1. TiIr (P4/mmm): PBEsol+DMFT electronic specific-heat coefficient γ 5.760 mJ/(mol K²)
2. Ta4NbCN4 (P3m1): PBEsol+DMFT electronic specific-heat coefficient γ 6.23 mJ/(mol K²)
3. ordered AlAs0.2Sb0.8 (I-4m2): r²SCAN frequency of the lowest Γ-point optical mode (negative values denote imaginary frequencies) 54.22 cm^-1, average linear thermal expansion coefficient at 300 K 3.844 ×10⁻⁶ K⁻¹, Grüneisen constant γ at 300 K 0.510, heat capacity at constant pressure (300 K) 45.24 J/(mol K), entropy S at T = 298.15 K 63.78 J/(mol K)
4. Y2Pt2Al3 (C2/m): r²SCAN E above hull 67 meV atom⁻¹, crystal binding energy relative to isolated atoms 5.42 eV/atom, electronic DOS g(EF) 0.52 per eV per atom, γ_bare 8.68 mJ/(mol K²), density 7.91 g/cm3, formation energy with SOC -1.076 eV/atom
5. TmAsS (Pnma): r²SCAN phonon entropy at 50 K 9.3 J/(mol K), phonon entropy at 100 K 32.7 J/(mol K), phonon entropy at 200 K 72.0 J/(mol K), phonon entropy at 298 K 99.0 J/(mol K), phonon entropy at 600 K 149.4 J/(mol K), phonon entropy at 1000 K 187.2 J/(mol K)
6. CoPd4Pt3 (C2/m): r²SCAN E above hull 48 meV atom⁻¹, crystal binding energy relative to isolated atoms 4.80 eV/atom, electronic DOS g(EF) 1.00 per eV per atom, γ_bare 18.80 mJ/(mol K²), density 15.06 g/cm3, formation energy with SOC -0.029 eV/atom
7. Fe2TiSi (Fm-3m): r2SCAN, quasi-harmonic to first order, at constant pressure, with the electrons' part, if any CP (r²SCAN, T = 300 K) 84.8 J/(mol K)
8. CoGe2 (I4/mcm): PBEsol+DMFT electronic specific-heat coefficient γ 3.984 mJ/(mol K²)
9. Li2CaMg10 (Fmmm): r²SCAN E above hull 27 meV atom⁻¹, crystal binding energy relative to isolated atoms 1.75 eV/atom, electronic DOS g(EF) 0.58 per eV per atom, γ_bare 17.9 mJ/(mol K²), density 1.61 g/cm3
10. BaAl(BO3)F2 (P-62c): r²SCAN phonon entropy at 50 K 12.8 J/(mol K), phonon entropy at 100 K 44.0 J/(mol K), phonon entropy at 200 K 103.2 J/(mol K), phonon entropy at 298 K 152.8 J/(mol K), phonon entropy at 600 K 263.2 J/(mol K), phonon entropy at 1000 K 356.8 J/(mol K)
11. Ba2InTiS5 (Cmc21): r2SCAN+rVV10 constant-volume heat capacity at 50 K 67.5 J/(mol K), constant-volume heat capacity at 100 K 135.0 J/(mol K), constant-volume heat capacity at 200 K 191.7 J/(mol K), constant-volume heat capacity at 298 K 207.9 J/(mol K), constant-volume heat capacity at 600 K 220.5 J/(mol K), constant-volume heat capacity at 1000 K 223.2 J/(mol K)
12. In2Al2PSb3 (P-4m2): PET-OMAD-S (machine-learned potential) frequency of the lowest Γ-point optical mode (negative values denote imaginary frequencies) 46.81 cm^-1, average linear thermal expansion coefficient at 300 K 4.362 ×10⁻⁶ K⁻¹, Grüneisen constant γ at 300 K 0.498, heat capacity at constant pressure (300 K) 185.52 J/(mol K), entropy S at T = 298.15 K 286.16 J/(mol K)